First-principles data

| Crystal | Space group | Theory | Result |
|---|---|---|---|
| SrNi3Ge2 | P63/mmc | phonons alone in r2SCAN, at 300 K | r2SCAN electron mean free path at room temperature, including any spin-orbit correction 9.9 nm; phonon-limited electrical resistivity at room temperature 12.63 μΩ cm |
| AlDyGe | Cmcm | phonons alone in r2SCAN, at 300 K | r2SCAN electron mean free path at room temperature, including any spin-orbit correction 12.3 nm; r2SCAN electron-phonon resistivity at room temperature, SOC-corrected where applicable 18.78 μΩ cm |
| V8O | P4_2/mnm | phonons alone in r2SCAN, at 300 K | r2SCAN electron mean free path at room temperature, including any spin-orbit correction 3.0 nm; phonon-limited electrical resistivity at room temperature 40.33 μΩ cm |
| V5P2N | Pbam | phonons alone in r2SCAN, at 300 K | r2SCAN electron mean free path at room temperature, including any spin-orbit correction 2.6 nm; r2SCAN electron-phonon resistivity at room temperature, SOC-corrected where applicable 114.83 μΩ cm |
| Al3Sc | R-3m | phonons alone in r2SCAN, at 300 K | r2SCAN electron mean free path at room temperature, including any spin-orbit correction 12.4 nm; phonon-limited electrical resistivity at room temperature 17.20 μΩ cm |
| MoTa3 | Fm-3m | the Boltzmann equation for a metal (on r2SCAN's electron-phonon coupling, with PBEsol's spin-orbit correction) | r2SCAN electron mean free path at room temperature, including any spin-orbit correction 4.8 nm; phonon-limited electrical resistivity at room temperature 11.76 μΩ cm; 300 K resistivity of 8-nm-wide square nanowires from r2SCAN, corrected for spin-orbit interaction where applicable 18.0 μΩ cm; Drude relaxation time at room temperature (r2SCAN, with any spin-orbit correction) 6.3 fs; resistivity along the most resistive direction divided by that along the least resistive (r²SCAN, any spin-orbit correction included) 1.00; phonon-limited resistivity at room temperature along the most conductive direction (r2SCAN, with any spin-orbit correction) 11.76 μΩ cm |